r2SCAN run on glassy Fe0.56Co0.27B0.17 (remark: a learned potential made the glass) finished: S_vib(300 K) = 3.13 k_B per atom, zero point energy E_ZP = 46.6 meV per atom
r2SCAN run on cubic ScMgAuHg [#216] finished: convex hull distance ΔE_hull = 5 meV per atom, cohesive energy per atom = 3.01 eV/atom, electronic DOS g(E_F) = 0.53 per eV per atom, Sommerfeld constant without mass enhancement = 5.00 mJ/(mol K²), mass density = 10.01 g cm⁻³, SOC-corrected formation energy = -0.647 eV/atom
r2SCAN run on trigonal HfNb3Cr8 [#156] finished: convex hull distance ΔE_hull = 144 meV per atom, cohesive energy per atom = 4.32 eV/atom, electronic DOS g(E_F) = 0.58 per eV per atom, Sommerfeld constant without mass enhancement = 16.6 mJ/(mol K²), mass density = 8.61 g cm⁻³, SOC-corrected formation energy = 0.141 eV/atom
PBEsol+DMFT run on orthorhombic Co2Pt2Ni [#44], -2.25% biaxial strain in the (001) plane finished: γ = 76.10 mJ/(mol K²)
r2SCAN+rVV10, harmonic run on rhombohedral HgCdTeSe [#160] finished: upper-to-lower edge frequency ratio of the lowest phonon band gap (r2SCAN, 1 if no gap) = 1, zero-point energy (r2SCAN) = 18.7 meV per atom, r²SCAN-calculated S_vib at 298 K = 200.0 J/(mol K)
r2SCAN run on rhombohedral YAu3Al7 [#167] finished: convex hull distance ΔE_hull = 0.0 meV per atom, cohesive energy per atom = 4.16 eV/atom, electronic DOS g(E_F) = 0.18 per eV per atom, Sommerfeld constant without mass enhancement = 4.6 mJ/(mol K²), mass density = 7.35 g cm⁻³, SOC-corrected formation energy = -0.597 eV/atom
r2SCAN run on orthorhombic BiIn2IrO8 [#65] finished: heat capacity at constant volume (50 K) = 40 J/(mol K), heat capacity at constant volume (100 K) = 101 J/(mol K), heat capacity at constant volume (200 K) = 184 J/(mol K), heat capacity at constant volume (298 K) = 230 J/(mol K), heat capacity at constant volume (600 K) = 278 J/(mol K), heat capacity at constant volume (1000 K) = 292 J/(mol K)
r2SCAN run on B2 VRu [#221] finished: phonon entropy S_ph(50 K) = 5.6 J/(mol K), phonon entropy S_ph(100 K) = 20.8 J/(mol K), phonon entropy S_ph(200 K) = 47.4 J/(mol K), phonon entropy S_ph(298 K) = 65.4 J/(mol K), phonon entropy S_ph(600 K) = 99.2 J/(mol K), phonon entropy S_ph(1000 K) = 124.4 J/(mol K)
r2SCAN, harmonic, at constant volume run on orthorhombic WGaB [#63] finished: constant-volume heat capacity at 298 K (r2SCAN, harmonic approximation) = 60.9 J/(mol K)
r2SCAN run on trigonal Ti8In4BN3 [#164] finished: convex hull distance ΔE_hull = 37 meV per atom, cohesive energy per atom = 5.24 eV/atom, electronic DOS g(E_F) = 0.58 per eV per atom, Sommerfeld constant without mass enhancement = 21.9 mJ/(mol K²), mass density = 6.27 g cm⁻³
PET-MAD, harmonic, at constant volume, on a structure that the potential relaxed and DFT didn't run on triclinic ZrSeF2 [#2] finished: constant-volume heat capacity C_V at 298 K (MLIP, harmonic approximation) = 87.2 J/(mol K)
r2SCAN+rVV10, harmonic, at constant volume run on rhombohedral Mg9Zn2As4Te5 [#166] finished: constant-volume heat capacity at 298 K (r2SCAN, harmonic approximation) = 472 J/(mol K)